Hf2FeRu (P4/mmm, tetragonal) by r2SCAN meta-GGA -> ε2 at 3 eV excluding the intraband (Drude) term 21, ε2 at 5 eV excluding the intraband (Drude) term 12
CaPd2Ga2 (I4/mmm, tetragonal) by r2SCAN meta-GGA -> ε2 at 3 eV excluding the intraband (Drude) term 6.1, ε2 at 5 eV excluding the intraband (Drude) term 6.3
Y8Bi3AsTe4 (R-3m, rhombohedral) by r²SCAN+rVV10 -> ε2 at 0.5 eV excluding the intraband (Drude) term 12, ε2 at 0.75 eV excluding the intraband (Drude) term 7.6, ε2 at 1 eV excluding the intraband (Drude) term 3.8, ε2 at 1.25 eV excluding the intraband (Drude) term 2.7, ε2 at 1.5 eV excluding the intraband (Drude) term 3.6, ε2 at 2 eV excluding the intraband (Drude) term 5.5
Co8Au (I4/mmm, tetragonal) by r2SCAN meta-GGA -> ε2 at 0.5 eV excluding the intraband (Drude) term 91, ε2 at 0.75 eV excluding the intraband (Drude) term 52, ε2 at 1 eV excluding the intraband (Drude) term 39, ε2 at 1.25 eV excluding the intraband (Drude) term 36, ε2 at 1.5 eV excluding the intraband (Drude) term 25, ε2 at 2 eV excluding the intraband (Drude) term 21
NiPt2 (Cmcm, orthorhombic) by r2SCAN meta-GGA -> ε2 at 3 eV excluding the intraband (Drude) term 13, ε2 at 5 eV excluding the intraband (Drude) term 5.2
Hf3Pd12Au (P4/mmm, tetragonal) by r2SCAN meta-GGA -> ε2 at 3 eV excluding the intraband (Drude) term 18, ε2 at 5 eV excluding the intraband (Drude) term 7.5
ZrPd7Ga2 (I4/mmm, tetragonal) by r2SCAN meta-GGA -> ε2 at 3 eV excluding the intraband (Drude) term 15, ε2 at 5 eV excluding the intraband (Drude) term 7.8
Mg4Rh (Pbam) by r2SCAN meta-GGA -> ε2 at 3 eV excluding the intraband (Drude) term 10, ε2 at 5 eV excluding the intraband (Drude) term 2.9